Bi7O5F11 (C2, no. 5) / PBE / cell volume 720.4 Å³ / number of formula units Z 2
Li5PS4Cl2 (Amm2, no. 38) / PBE / volume of the conventional unit cell (Z = 2) 453.8 Å³ / volume per atom 18.91 Å³
Na2AgPb (Cmcm, no. 63) / r²SCAN / unit cell volume (Z = 4) 421.3 Å³
rocksalt ScS (Fm-3m, no. 225) / PBEsol / volume of the conventional unit cell 136.3 Å³ / number of formula units Z 4
Zr4C2SbTe (P-6m2, no. 187) / r²SCAN / unit cell volume (Z = 1) 145.2 Å³ / volume per atom 18.15 Å³
Rh2NiGa (Fm-3m, no. 225) / r²SCAN / conventional cell volume 207.8 Å³ / number of formula units Z 4
LiCaSb (Pnma, no. 62) / r²SCAN / conventional cell volume (12 atoms) 294.8 Å³
Fe4Co5Ge2 (P-4m2, no. 115) / r²SCAN / unit cell volume 133.5 Å³ / number of formula units Z 1
Ti (Fm-3m, no. 225) / LDA / volume of the unit cell 64.23 Å³ / number of atoms in the cell 4
SrPd7 (Fm-3m, no. 225) / r²SCAN+D3(BJ)-ATM+SOC / unit-cell volume (32 atoms) 520.5 Å³
ScCu2Sn3 (P6/mmm) / r²SCAN / volume of the unit cell (Z = 1) 129.7 Å³
Ba2ZrSnO6 (Fm-3m, no. 225) / PBEsol / unit-cell volume 572.0 Å³ / number of atoms in the cell 40 / volume per atom 14.30 Å³
CdMnSnO4 (Imma) / HSE06 / volume of the unit cell (28 atoms) 371.0 Å³
C9H16O (P3_1, no. 144) / r²SCAN+rVV10 / volume of the unit cell (78 atoms) 579.5 Å³
PbTa2O6 (C2/m, no. 12) / r²SCAN+rVV10 / cell volume 264.0 Å³ / number of atoms in the cell 18 / volume per atom 14.67 Å³
Ba2LaRhO6 (C2/m, no. 12) / r²SCAN / cell volume 312.0 Å³ / number of formula units Z 2
AgCu4In (P-6m2, no. 187) / MACE-MPA-0 (machine-learned potential) / volume of the conventional unit cell (6 atoms) 89.27 Å³
Al2NP (P-4m2, no. 115) / PET-MAD-S 1.6 (machine-learned potential) / unit-cell volume 118.0 Å³ / number of formula units Z 2
CsNaBr2 (P4/nmm, no. 129) / HSE06 / cell volume V 316.0 Å³ / number of formula units Z 2
Ba2RuNbO6 (Fm-3m) / SevenNet-l3i5 (machine-learned potential) / volume of the unit cell 555.9 Å³ / number of formula units Z 4
Zr4Ge2Bi (Cmce) / r²SCAN / unit cell volume 1186 Å³ / number of atoms in the cell 56
ice XI (H2O) / HSE06+D3 / unit cell volume 239.8 Å³ / number of atoms in the cell 24 / volume per atom 9.990 Å³
PdCo2Pt (C2/m, no. 12) / SevenNet-0 (machine-learned potential) / unit-cell volume 108.0 Å³ / number of formula units Z 2
Pd2GeSi (Fm-3m, no. 225) / r²SCAN / cell volume V 236.5 Å³ / number of formula units Z 4 / volume per atom 14.78 Å³
Bi4O4TeSe (Cmmm, no. 65) / PBEsol / volume of the unit cell (20 atoms) 382.2 Å³ / volume per atom 19.11 Å³
TiPtAu7 (Imm2, no. 44) / SG4 (remark: doubtful: it relaxed to a cell whose proportions differ from the given one's by over 8%) / cell volume 297.8 Å³ / number of formula units Z 2
Sm4EuNi3C (P2_1/m, no. 11) / r²SCAN / volume of the conventional unit cell (Z = 2) 402.1 Å³
Ba3ScRuAsO4 (P4/nmm, no. 129) / PBEsol / conventional cell volume 367.0 Å³ / number of formula units Z 2
Ti3Nb3Au2 (R32, no. 155) / PET-MAD-S 1.6 (machine-learned potential) / unit cell volume (hexagonal axes) 410.5 Å³ / number of atoms in the cell 24
ZrIrZn2 (Pmmn, no. 59) / r²SCAN / unit cell volume (8 atoms) 125.8 Å³ / volume per atom 15.72 Å³
PbCd3SSe3 (Pmm2) / HSE06 / cell volume 243.9 Å³ / number of atoms in the cell 8
CuFe5Se8 (F-43m, no. 216) / PET-OMat-S (machine-learned potential) / conventional cell volume 1014 Å³ / number of atoms in the cell 56